calcium stannate (CaSnO₃) (#148), Sn-on-Ca antisite defect (Sn(Ca)) by r²SCAN with HSE06 band edges (remark: further charges may be stable) => ZPL position for hole capture by a center of charge 0 3.22 eV, structural relaxation energy after a defect of charge 0 captures a hole 0.96 eV, mean phonon energy ħω for hole capture at q = 0 52 meV, lower bound on the Huang–Rhys factor S for hole capture in charge state 0 18.3, PL band maximum ħω_max for radiative capture of a VBM hole in charge state 0 2.26 eV
CaCuGe (#194) by r2SCAN meta-GGA => Cu–Ge nearest-neighbor distance 2.39 Å, Ca–Cu nearest-neighbor distance 3.17 Å
K3NaMoWO8 (P3m1) by HSE06 hybrid DFT (remark: doubtful: it includes the strain energy of another functional's geometry) => enthalpy of mixing ΔH_mix from the P3̄m1 end members K₃NaMo₂O₈ and K₃NaW₂O₈ 0.079 meV/atom
TaWMoSe₆ (#8), 2D slab, 1-layer by rVV10 => cleavage energy E_cl 0.50 J m-2